MoIr3 (Pm-3m) was studied in PET-MAD-S 1.6 (machine-learned potential), where its volume of the conventional unit cell equals 58.10 Å³ and its number of atoms in the cell equals 4.